Simulation summary

DFT (r2SCAN) run on Y2AgIn3 (No. 156) finished: resistivity times mean free path along worst axis = 107 ×10⁻¹⁶ Ω m²
DFT (r2SCAN) run on PdIrO4 (No. 10) finished: resistivity times mean free path along worst axis = 258 ×10⁻¹⁶ Ω m²
DFT (r2SCAN) run on Li2CaMg10 (No. 69) finished: resistivity times mean free path along worst axis = 14.8 ×10⁻¹⁶ Ω m²
DFT (r2SCAN) run on SrVGe3 (No. 194) finished: resistivity times mean free path along worst axis = 39.0 ×10⁻¹⁶ Ω m²
DFT (r2SCAN) run on La3MnN5 (No. 140) finished: resistivity times mean free path along worst axis = 46.8 ×10⁻¹⁶ Ω m², spin polarisation of current = 100 %
DFT (r2SCAN) run on CaY2 (No. 139) finished: resistivity times mean free path along worst axis = 51.1 ×10⁻¹⁶ Ω m², spin polarisation of current = -45 %
DFT (r2SCAN) run on Ni2Ga3 (P-3m1) finished: resistivity times mean free path along worst axis = 18.8 ×10⁻¹⁶ Ω m²
DFT (r2SCAN) run on LaCo2Zn2 (No. 12) finished: resistivity times mean free path along worst axis = 32.0 ×10⁻¹⁶ Ω m²
DFT (r2SCAN) run on Ba2CaMg (Imm2) finished: resistivity times mean free path along worst axis = 52.4 ×10⁻¹⁶ Ω m², spin polarisation of current = -7 %
DFT (r2SCAN) run on La5YCo3 (No. 12) finished: resistivity times mean free path along worst axis = 39.2 ×10⁻¹⁶ Ω m²
DFT (r2SCAN) run on Ca3Zn2Ge2 (No. 12) finished: resistivity times mean free path along worst axis = 71.0 ×10⁻¹⁶ Ω m²
DFT (r2SCAN) run on Zr4PdAg (P4/mmm) finished: resistivity times mean free path along worst axis = 30.6 ×10⁻¹⁶ Ω m²
DFT (r2SCAN) run on Sr2Pd3GeSb4 (P-4m2) finished: resistivity times mean free path along worst axis = 91.7 ×10⁻¹⁶ Ω m²
r²SCAN+U run on Y2NiRhO6 (No. 14) finished: resistivity times mean free path along worst axis = 262 ×10⁻¹⁶ Ω m², spin polarisation of current = 100 %
DFT (r2SCAN) run on CaPtIn (Pnma) finished: resistivity times mean free path along worst axis = 24.5 ×10⁻¹⁶ Ω m²
r²SCAN+rVV10 run on La4As2PTe (No. 10) finished: resistivity times mean free path along worst axis = 33.8 ×10⁻¹⁶ Ω m²
DFT (r2SCAN) run on TiNb6Rh (No. 65) finished: resistivity times mean free path along worst axis = 11.3 ×10⁻¹⁶ Ω m², spin polarisation of current = 7 %
DFT (r2SCAN) run on MnNi7Bi2As2 (No. 139) finished: resistivity times mean free path along worst axis = 33.3 ×10⁻¹⁶ Ω m², spin polarisation of current = -2 %
DFT (r2SCAN) run on Sc2PtAl8 (No. 123) finished: resistivity times mean free path along worst axis = 33.4 ×10⁻¹⁶ Ω m²
DFT (r2SCAN) run on BaCaLa2In4 (No. 166) finished: resistivity times mean free path along worst axis = 24.1 ×10⁻¹⁶ Ω m²
DFT (r2SCAN) run on Y6RuCu5 (No. 65) finished: resistivity times mean free path along worst axis = 14.3 ×10⁻¹⁶ Ω m²
DFT (r2SCAN) run on La3NiPt2 (No. 62) finished: resistivity times mean free path along worst axis = 52.0 ×10⁻¹⁶ Ω m²
DFT (r2SCAN) run on Fe5C2 (C2/c) finished: resistivity times mean free path along worst axis = 19.4 ×10⁻¹⁶ Ω m², spin polarisation of current = 36 %
DFT (r2SCAN) run on Cr2Rh2N (No. 166) finished: resistivity times mean free path along worst axis = 23.8 ×10⁻¹⁶ Ω m²